Calculated properties

Calculations on Cs2Pb2BrCl5 (space group No. 8) with DFT-r2SCAN yield an electron effective mass of 0.81 m0.

Calculations on V12CrSi3 (space group No. 47) with DFT-r2SCAN yield an E_form of -0.4 eV/atom.

With r2SCAN+rVV10 and r2SCAN, we obtain for indium zinc sulfide (space group No. 160) an electron polaron coupling constant α of 0.528, an e⁻ polaron binding energy of 17 meV and an electron effective mass including polaronic renormalisation of 0.18 m0.

Calculations on Ba3RhAs3 (space group No. 64) with DFT-r2SCAN yield a net spin moment of 0.0 μ_B/atom.

With r2SCAN+U and HSE06, we obtain for Mg5VO6 (space group No. 12) a static dielectric constant of 10.

With DFT-r2SCAN, we obtain for YPd4P2 (space group No. 65) an absorptive part of the interband relative permittivity at 0.5 eV of 61, an absorptive part of the interband relative permittivity at 0.75 eV of 46, an absorptive part of the interband relative permittivity at 1 eV of 30, an absorptive part of the interband relative permittivity at 1.25 eV of 27, an absorptive part of the interband relative permittivity at 1.5 eV of 21 and an absorptive part of the interband relative permittivity at 2 eV of 15.

Calculations on chalcopyrite copper aluminium ditelluride with Boltzmann equation in r2SCAN+rVV10 yield a fractional contribution of intermode tunnelling to κph at T = 300 K from the phonon Boltzmann equation in r2SCAN of 1.00 %, a r2SCAN+rVV10 anisotropy ratio (max/min) of the lattice thermal conductivity at 300 K of 1.03, a vdW-corrected r2SCAN phonon thermal conductivity κph in the direction of poorest heat conduction at 300 K of 10.71 W/(m·K), a mean relative phonon linewidth at 300 K (dispersion-corrected r2SCAN) of 0.9 % and an isotropic average of the lattice thermal conductivity tensor at 300 K (Boltzmann transport, r2SCAN meta-GGA) of 10.94 W/(m·K). When CuAlTe2 (I-42d) is measured, the thermal conductivity is 0.032 W/(cm K) (chalcopyrite).

With DFT-r2SCAN, we obtain for Sr5V3O12I (space group No. 176) a self-trapping energy EST of a hole of 0.12 eV and a self-trapped hole (STH) level above Ev of 1.55 eV.

With r2SCAN and HSE06, we obtain for CaCu2O3 (space group No. 65) a highest infrared-active longitudinal optical mode frequency of 713 cm⁻¹.

With DFT-HSE06, we obtain for Ti8Cr (space group No. 139) a DOS within ~0.2 eV of EF of 1.054 states/eV per atom.

With DFT-r2SCAN, we obtain for SrCa2YPd (space group No. 123) a L* value of 84, an a* of -1, a color parameter b* of 6 and a C* of 7.

Calculations on Sc14HfAl (space group No. 38) with DFT-r2SCAN yield a mean atomic volume of 24 Å^3/atom.

Calculations on TaRhAu (space group No. 107) (-3.6% biaxial strain in the (001) plane) with MVS yield a DOS within ~0.2 eV of EF of 0.582 states/eV per atom and an average Fermi velocity of 3.869 10⁵ m/s.

Calculations on YIr4B4 (space group No. 86) with DFT-r2SCAN yield an electric field gradient (EFG) Vzz at yttrium nuclei of 6.03 ×10²¹ V/m², a η of the EFG at Y of 0.00, an electric field gradient (EFG) Vzz at boron nuclei of 1.40 ×10²¹ V/m², a η of the EFG at B of 0.65, a magnitude of e²qQ/h at the B site of 1.38 MHz and a highest B NQR frequency of 0.735 MHz.

With DFT-HSE06, we obtain for MgZr5N6 (space group No. 12) a calculated energy gap of 0.0 eV.

Calculations on köttigite (Zn3(AsO4)2·8H2O) with r2SCAN+rVV10 yield an rms displacement u_rms of Zn along [100] at T = 298 K of 0.095 angstrom, a b-axis RMS displacement of Zn at 298 K of 0.097 angstrom, a root-mean-square displacement of zinc along the c axis at 298 K of 0.091 angstrom, an rms displacement u_rms of H along [100] at T = 298 K of 0.173 angstrom, a b-axis RMS displacement of H at 298 K of 0.167 angstrom and a root-mean-square displacement of hydrogen along the c axis at 298 K of 0.151 angstrom.

Calculations on MgGa2S4 (space group I-4) with DFT-r2SCAN (remark: signs depend on the cell's orientation) yield a d14 of -4.2 pC/N, a d15 of -0.5 pC/N, a d31 of -2.0 pC/N and a d36 of -9.0 pC/N.

Calculations on Na2BaTiO4 (space group No. 121) with DFT-r2SCAN yield an average partial charge on sodium by Bader partitioning of 0.86 e, an average partial charge on barium by Bader partitioning of 1.57 e, an average partial charge on titanium by Bader partitioning of 2.18 e and an average partial charge on oxygen by Bader partitioning of -1.37 e.

With r2SCAN+rVV10, we obtain for In5GaCl8 (space group No. 216) an electron occupation of the 3p subshell per chlorine atom of 5.4 and an occupied Cl 3p band center relative to the valence band maximum of -3.02 eV.

With DFT-r2SCAN, we obtain for La2Pd4InGa (space group P-3m1) a L* value of 69, an a* of 11, a color parameter b* of 2 and a C* of 11.

With DFT-PBEsol, we obtain for PbSiTeO6 (space group P312) (on the lattice of PbGeTeO6) a minimum optical phonon frequency ω_min at the Γ point (imaginary modes negative) of 70.38 cm⁻¹, a relative permittivity εr (electronic contribution, averaged over directions) of 4.474, a directionally averaged long-wavelength refractive index of 2.115 and an optical birefringence (extraordinary minus ordinary) of -0.053.

With DFT-PBEsol, we obtain for LiInS2 (space group P3m1) a minimum optical phonon frequency ω_min at the Γ point (imaginary modes negative) of 108.1 cm⁻¹, a relative permittivity εr (electronic contribution, averaged over directions) of 5.932, a directionally averaged long-wavelength refractive index of 2.436 and an optical birefringence (extraordinary minus ordinary) of -0.361. When LiInS2 (Pna21) is measured, the refractive index is 2.4126 (single crystal, at 425 nm, middle principal value, as-grown).

With r2SCAN+rVV10 shifted to the HSE06 gap, we obtain for Mo3Te4Se2 (space group No. 156) a calculated absorption onset relative to the band gap of 0.78 eV, a photon energy at which the direct absorption coefficient reaches 10 μm⁻¹ of 1.65 eV, a 589 nm absorption coefficient due to k-conserving transitions of 30 per μm and a photovoltaic efficiency limit of a 0.5 μm film from direct optical transitions of 10.3 %.

Calculations on Cd3Zn2Se4Te (space group No. 8) (at 4 GPa) with Stillinger-Weber (force field) yield a minimum optical phonon frequency ω_min at the Γ point (imaginary modes negative) of 58.79 cm⁻¹.